Calculations on Sc6Te2Se in C2/m with r2SCAN+rVV10 yield a conventional cell volume of 405.7 Å³ and a number of atoms in the cell of 18.
Calculations on C2 Mo1 Ta1 in P3m1 with MACE-MPA-0 (machine-learned potential) yield a volume of the unit cell (8 atoms) of 99.92 Å³ and a volume per atom of 12.49 Å³.
With PBEsol, we obtain for Li8 Pb1 in I4/mmm a unit-cell volume of 350.9 Å³ and a number of atoms in the cell of 18.
With HSE06, we obtain for Ga2 S4 Sb1 in I4/m a volume of the conventional unit cell of 340.2 Å³ and a number of formula units Z of 2.